Simulation summary

PET-OMat-S (machine-learned potential) gives CaPb4Se5 (space group I4/m) a G_VRH of 24.97 GPa, a Hill-averaged Young's modulus of 63.50 GPa, a single-crystal elastic constant C11 of 98.93 GPa, a single-crystal elastic constant C12 of 26.08 GPa, a single-crystal elastic constant C13 of 13.70 GPa and a single-crystal elastic constant C33 of 112.0 GPa.

PET-OMat-S (machine-learned potential) gives MgNiCu (space group Imma) a G_VRH of 51.36 GPa, a Hill-averaged Young's modulus of 133.4 GPa, a ν (Hill average) of 0.299, a polycrystalline longitudinal elastic wave velocity vl of 5.503 km s⁻¹, a transverse wave speed cT in a polycrystalline solid of 2.947 km s⁻¹ and an elastic-constant Debye temperature TD of 409.3 K.

PET-OMAD-S (machine-learned potential) gives BiSeO (space group I4/mmm) a G_VRH of 19.54 GPa, a Hill-averaged Young's modulus of 53.81 GPa, a single-crystal elastic constant C11 of 119.6 GPa, a single-crystal elastic constant C12 of 73.13 GPa, a single-crystal elastic constant C13 of 44.48 GPa and a single-crystal elastic constant C33 of 102.3 GPa.

r2SCAN predicts that TiRhCu2Ni2 (space group P-4m2) ((2+2) SL) has a G_VRH of 93.76 GPa, a Hill-averaged Young's modulus of 244.4 GPa, a ν (Hill average) of 0.303, a polycrystalline longitudinal elastic wave velocity vl of 6.062 km s⁻¹, a transverse wave speed cT in a polycrystalline solid of 3.222 km s⁻¹ and an elastic-constant Debye temperature TD of 466.8 K.

MACE-MPA-0 (machine-learned potential) predicts that BaMg2Hg3O6 (space group C2/m) has a G_VRH of 25.10 GPa, a Hill-averaged Young's modulus of 67.07 GPa, a ν (Hill average) of 0.336, a polycrystalline longitudinal elastic wave velocity vl of 3.744 km s⁻¹, a transverse wave speed cT in a polycrystalline solid of 1.861 km s⁻¹ and an elastic-constant Debye temperature TD of 242.4 K.

r2SCAN predicts that Cd2SrO3 (space group P-3m1) has a G_VRH of 48.34 GPa, a Hill-averaged Young's modulus of 128.6 GPa, a single-crystal elastic constant C11 of 194.9 GPa, a single-crystal elastic constant C12 of 100.3 GPa and a single-crystal elastic constant C13 of 89.35 GPa.

PET-OMAD-S (machine-learned potential) predicts that Al7P2As4Sb (space group R3m) has a G_VRH of 34.39 GPa, a Hill-averaged Young's modulus of 88.29 GPa, a single-crystal elastic constant C11 of 118.3 GPa, a single-crystal elastic constant C12 of 46.35 GPa, a single-crystal elastic constant C13 of 37.37 GPa and a single-crystal elastic constant C33 of 133.3 GPa.

PET-OMAD-S+D3(BJ) (machine-learned potential) gives La2SiBr2 (space group P-3m1) a G_VRH of 12.94 GPa, a Hill-averaged Young's modulus of 34.01 GPa, a single-crystal elastic constant C11 of 48.77 GPa, a single-crystal elastic constant C12 of 25.53 GPa, a single-crystal elastic constant C13 of 24.26 GPa and a single-crystal elastic constant C33 of 34.32 GPa.

MEAM (force field) predicts that MnNi2 (space group C2/m) has a G_VRH of 66.74 GPa, a Hill-averaged Young's modulus of 178.1 GPa, a ν (Hill average) of 0.334, a polycrystalline longitudinal elastic wave velocity vl of 5.668 km s⁻¹, a transverse wave speed cT in a polycrystalline solid of 2.829 km s⁻¹ and an elastic-constant Debye temperature TD of 419.4 K.

PET-OMat-S (machine-learned potential) predicts that ZrNbTi2V2Ru2 (space group P-4m2) has a G_VRH of 53.67 GPa, a Hill-averaged Young's modulus of 143.5 GPa, a single-crystal elastic constant C11 of 215.8 GPa, a single-crystal elastic constant C12 of 122.4 GPa, a single-crystal elastic constant C13 of 102.1 GPa and a single-crystal elastic constant C33 of 230.9 GPa.

SevenNet-0 (machine-learned potential) gives Lu3InS6 (space group R3) a G_VRH of 25.42 GPa, a Hill-averaged Young's modulus of 68.51 GPa, a single-crystal elastic constant C11 of 108.8 GPa, a single-crystal elastic constant C12 of 61.78 GPa, a single-crystal elastic constant C13 of 57.04 GPa and a single-crystal elastic constant C33 of 105.2 GPa.

PET-OMAD-S (machine-learned potential) predicts that ScTiCu2Si2 (space group P21/m) has a G_VRH of 67.39 GPa, a Hill-averaged Young's modulus of 171.7 GPa, a ν (Hill average) of 0.274, a polycrystalline longitudinal elastic wave velocity vl of 6.361 km s⁻¹, a transverse wave speed cT in a polycrystalline solid of 3.550 km s⁻¹ and an elastic-constant Debye temperature TD of 484.9 K.